Simulation summary

* Bi2NiRuO6 (space group P2_1/c, no. 14), Mössbauer signal from 99Ru nuclei: r2SCAN isomeric shift of ruthenium referred to Ru metal -0.31 mm/s, ruthenium nuclear quadrupole coupling e²Qq 0.73 mm/s, V_zz at the Ru nucleus 9.43 ×10²¹ V/m², η_Q(Ru) 0.16
* Hf3TiRu2 (space group P4/mmm, no. 123), Mössbauer signal from 99Ru nuclei: r2SCAN isomeric shift of ruthenium referred to Ru metal -0.08 mm/s, ruthenium nuclear quadrupole coupling e²Qq -0.20 mm/s, V_zz at the Ru nucleus -2.53 ×10²¹ V/m², η_Q(Ru) 0.00
* BaRu4As12 skutterudite, Mössbauer signal from 99Ru nuclei: r2SCAN isomeric shift of ruthenium referred to Ru metal -0.41 mm/s, ruthenium nuclear quadrupole coupling e²Qq 0.45 mm/s, V_zz at the Ru nucleus 5.80 ×10²¹ V/m², η_Q(Ru) 0.00
* CaMnRuAs2 (space group I-4m2, no. 119), Mössbauer signal from 99Ru nuclei: r2SCAN isomeric shift of ruthenium referred to Ru metal -0.51 mm/s, ruthenium nuclear quadrupole coupling e²Qq 0.29 mm/s, V_zz at the Ru nucleus 3.72 ×10²¹ V/m², η_Q(Ru) 0.01
* CoRuGa2 (space group P4/mmm, no. 123), Mössbauer signal from 99Ru nuclei: r2SCAN isomeric shift of ruthenium referred to Ru metal -0.55 mm/s, ruthenium nuclear quadrupole coupling e²Qq -0.07 mm/s, V_zz at the Ru nucleus -0.87 ×10²¹ V/m², η_Q(Ru) 0.47
* Y2RuIn8 (space group P4/mmm, no. 123), Mössbauer signal from 99Ru nuclei: r2SCAN isomeric shift of ruthenium referred to Ru metal -0.61 mm/s
* RuO(SO4) (space group C2/c, no. 15), Mössbauer signal from 99Ru nuclei: r2SCAN isomeric shift of ruthenium referred to Ru metal -0.41 mm/s, ruthenium nuclear quadrupole coupling e²Qq 0.45 mm/s, V_zz at the Ru nucleus 5.84 ×10²¹ V/m², η_Q(Ru) 0.97
* BaCa2LaRu (space group P4/mmm, no. 123), Mössbauer signal from 99Ru nuclei: r2SCAN isomeric shift of ruthenium referred to Ru metal -0.23 mm/s, ruthenium nuclear quadrupole coupling e²Qq 0.87 mm/s, V_zz at the Ru nucleus 11.2 ×10²¹ V/m², η_Q(Ru) 0.00
* Nb2RuSi2 (space group C2/m, no. 12), Mössbauer signal from 99Ru nuclei: r2SCAN isomeric shift of ruthenium referred to Ru metal -0.18 mm/s, ruthenium nuclear quadrupole coupling e²Qq 0.29 mm/s, V_zz at the Ru nucleus 3.76 ×10²¹ V/m², η_Q(Ru) 0.43